{"compound": "CrTl3Cs3Br8", "space_group": "C2/m", "method": "r2SCAN+U+rVV10", "formation enthalpy [eV per atom]": -1.3}
{"compound": "ThTlBr5", "space_group": "Immm", "method": "r2SCAN+rVV10", "electric field gradient (EFG) Vzz at thallium nuclei [×10²¹ V/m²]": 8.84, "(Vxx − Vyy)/Vzz at the Tl site": 0.47, "electric field gradient (EFG) Vzz at thorium nuclei [×10²¹ V/m²]": 29.9, "(Vxx − Vyy)/Vzz at the Th site": 0.12, "magnitude of CQ(Th) [MHz]": 2245, "highest pure quadrupole resonance frequency of thorium [MHz]": 671}
{"compound": "ordered Hf0.875Zr0.125O2", "space_group": "I-4m2", "system": "holes", "method": "r2SCAN + SOC", "thermopower at 600 K for a doping level of 1e+18 cm⁻³ [μV/K]": 863, "thermopower at 600 K for a doping level of 1e+19 cm⁻³ [μV/K]": 665, "thermopower at 600 K for a doping level of 1e+20 cm⁻³ [μV/K]": 466, "thermopower at 600 K for a doping level of 1e+21 cm⁻³ [μV/K]": 270}
{"compound": "ordered SnTe0.5Se0.5(102) surface", "space_group": "Pm", "method": "r2SCAN+rVV10", "surface energy per unit area [J/m²]": 0.3}
{"compound": "BiNa2Cs", "space_group": "R-3m", "method": "PET-OMat-S (machine-learned potential)", "Hill-averaged shear modulus GH [GPa]": 6.36, "Hill Young's modulus EH [GPa]": 15.34, "elastic stiffness c11 [GPa]": 32.37, "elastic stiffness c12 [GPa]": 8.95, "elastic stiffness c13 [GPa]": 0.78, "elastic stiffness c33 [GPa]": 9.52}
{"compound": "ordered BeSiAs1.5P0.5", "space_group": "C2", "method": "DFT (r2SCAN)", "r2SCAN high-frequency relative permittivity": 9.41}
{"compound": "rhombohedral MoS2 (0001) with a hexagonal PtSn (10-10) overlayer", "method": "r2SCAN+rVV10", "shortest film–substrate distance [Å]": 2.81, "interfacial dipole energy [eV]": -0.24}
{"compound": "vaterite-type gadolinium orthoborate", "space_group": "C2/c", "method": "DFT (r2SCAN)", "B/G": 1.79, "vl [km s⁻¹]": 6.86, "transverse elastic wave velocity vt [km s⁻¹]": 3.88, "mean acoustic wave velocity [km s⁻¹]": 4.31, "Debye temp. [K]": 572, "amorphous limit of the lattice thermal conductivity [W/m·K]": 1.6}